Task: estimate the r²SCAN+rVV10 result for C20H20N2NiO10 in P-1.
Answer: opposite-spin valence band edge below the VBM 0.09 eV and CBM offset between the two spin channels 0.03 eV

Task: estimate the r²SCAN+U result for triclinic CuP4O11 in P-1.
Answer: opposite-spin valence band edge below the VBM 0.11 eV and CBM offset between the two spin channels 2.72 eV

Task: estimate the r²SCAN+U result for trigonal KCeCdCl6 (potassium cerium cadmium chloride) in P-31c.
Answer: opposite-spin valence band edge below the VBM 2.07 eV and CBM offset between the two spin channels 0.69 eV

Q: What does r2SCAN give for rhombohedral Na4In3RuO8 (sodium indium ruthenium oxide) in R-3m?
A: The opposite-spin valence band edge below the VBM is 0.39 eV and the CBM offset between the two spin channels is 0.58 eV.

Q: What does r²SCAN+rVV10 give for rhombohedral MnP2S6 in R3?
A: The opposite-spin valence band edge below the VBM is 0.02 eV and the CBM offset between the two spin channels is 0.70 eV.

Q: What does r2SCAN give for triclinic EuRhF6 (europium rhodium fluoride) in P-1?
A: The opposite-spin valence band edge below the VBM is 0.23 eV and the CBM offset between the two spin channels is 2.39 eV.

Task: estimate the r2SCAN result for hexagonal RaEuSi4N7 in P63mc.
Answer: opposite-spin valence band edge below the VBM 0.16 eV and CBM offset between the two spin channels 2.88 eV

Q: What does r2SCAN give for monoclinic K2Na2F5 (potassium sodium fluoride) in C2/m?
A: The opposite-spin valence band edge below the VBM is 0.03 eV and the CBM offset between the two spin channels is 5.75 eV.

Q: What does r²SCAN+U+rVV10 give for trigonal AgCuNpCl6 (silver copper neptunium chloride) in P-31c?
A: The opposite-spin valence band edge below the VBM is 0.12 eV and the CBM offset between the two spin channels is 0.55 eV.

Q: What does r²SCAN+U give for rhombohedral CaMn2ZrO6 (calcium manganese zirconium oxide) in R3?
A: The opposite-spin valence band edge below the VBM is 1.95 eV and the CBM offset between the two spin channels is 1.63 eV.

Q: What does r²SCAN+rVV10 give for BaGd2Se4 in Pnma?
A: The opposite-spin valence band edge below the VBM is 0.03 eV and the CBM offset between the two spin channels is 0.09 eV.

Task: estimate the r2SCAN result for orthorhombic NaEuSiO4 in Pnma.
Answer: opposite-spin valence band edge below the VBM 0.55 eV and CBM offset between the two spin channels 3.77 eV

Q: What does r2SCAN give for monoclinic Gd(SeO4)Cl in C2/m?
A: The opposite-spin valence band edge below the VBM is 0.05 eV and the CBM offset between the two spin channels is 0.14 eV.

Q: What does r2SCAN give for trigonal Np2ONS in P3m1?
A: The opposite-spin valence band edge below the VBM is 2.06 eV and the CBM offset between the two spin channels is 0.36 eV.

Q: What does r2SCAN give for tetragonal Ba5Eu8Zn4O21 (barium europium zinc oxide) in I4/m?
A: The opposite-spin valence band edge below the VBM is 0.54 eV and the CBM offset between the two spin channels is 3.29 eV.

Q: What does r²SCAN+U+rVV10 give for trigonal NaCuNpCl6 (sodium copper neptunium chloride) in P-31c?
A: The opposite-spin valence band edge below the VBM is 0.11 eV and the CBM offset between the two spin channels is 0.50 eV.